Computed values

With GGA-PBEsol, we obtain for a (100)-oriented Cd5SSe4 surface [I-4m2, #119] (slab thickness = 4.3 Å) a surface formation energy of 0.30 J m⁻².
Calculations on TlGaSe2 (thallium gallium selenide) [I4/mcm, #140] with HSE06 with spin–orbit coupling yield a conductivity-to-relaxation-time ratio (undoped, a direction, 600 K) of 0.0040 ×10¹⁸ per Ω m s, a conductivity-to-relaxation-time ratio (undoped, a direction, 900 K) of 0.070 ×10¹⁸ per Ω m s, an undoped conductivity σ along lattice vector c divided by scattering time τ at 600 K of 0.0040 ×10¹⁸ per Ω m s and an undoped conductivity σ along lattice vector c divided by scattering time τ at 900 K of 0.079 ×10¹⁸ per Ω m s.